With HSE06, we obtain for rhombohedral KCu2AsBr6 (space group R-3) a calculated Eg of 2.91 eV. Calculations on triclinic KYSnS4 (space group P-1) with HSEsol yield a calculated Eg of 2.53 eV. Calculations on Zr2AgAuZn2 (space group P-6m2) (at 5 GPa) with r2SCAN+rVV10 yield a calculated Eg of 0.00 eV. Calculations on orthorhombic Ba3ScBi3 (space group Cmce) with HSE06 yield a calculated Eg of 1.24 eV. With r2SCAN, we obtain for rhombohedral Cr2GaN (space group R3m) (ferromagnetic (11-20) sheets with alternating magnetization) a calculated Eg of 0.00 eV. With HSE06, we obtain for CsAgSiTe3 (space group Cmme) a calculated Eg of 1.66 eV. When WC (P-6m2) is measured, the band gap is 0 eV (a metal, no gap). With r2SCAN, we obtain for WC (space group I41md) a calculated Eg of 0.00 eV. Calculations on monoclinic Hg3ZnSe3Te (space group Pm) with HSE06 yield a calculated Eg of 0.30 eV. Calculations on monoclinic LaNiGa (space group C2/m) with r2SCAN yield a calculated Eg of 0.00 eV. With PBEsol, we obtain for monoclinic Ge4N4SO (space group Cm) a calculated Eg of 2.50 eV. With HSE06, we obtain for trigonal Cd5ZnTe6 (space group P3m1) a calculated Eg of 1.55 eV. Calculations on orthorhombic BaSrZr2O6 (space group Cmmm) with HSE06 yield a calculated Eg of 4.69 eV. Calculations on epsilon-TiO with r2SCAN+U yield a calculated Eg of 0.00 eV. With HSE06, we obtain for MgAl10O16 (space group R3m) a calculated Eg of 6.57 eV. With HSE06, we obtain for monoclinic Tl2PuCl6 (space group C2/m) a calculated Eg of 2.44 eV. With HSE06, we obtain for PtN2 (space group Pa-3) (+2.4% biaxial strain in the (001) plane, other dimensions held) a calculated Eg of 1.83 eV.